First-principles data

formula & space group & theory & remark & result \\
\hline
Mg2IrAu & #225 & DFT (r2SCAN) & - & Fermi-level DOS projected onto Ir 5d orbitals (per eV per Ir atom) 0.58; Fermi-level DOS projected onto Au 5d orbitals (per eV per Au atom) 0.13 \\
KBaAu2H6 & #15 & DFT (r2SCAN) & - & wavelength of the reflectance dip 640 nm; R_min at the reflectivity dip 12 % \\
Ba2CaPd3Sb4 & P-4m2 & r2SCAN+rVV10 & - & bare intraband plasma frequency ħω_p 3.13 eV; lowest bare plasma energy over all polarisations 1.62 eV; lowest plasmon excitation energy 11.71 eV; solar absorptance at zero transmittance 52 %; light transmittance τ_v of a 10 nm layer 48 %; hyperbolic window width 0.00 eV \\
Al2CrV3O12 & #12 & r2SCAN+U & the magnetic order is undecided & energy by which FM order is favored over the best competing order 0.0 meV per magnetic atom \\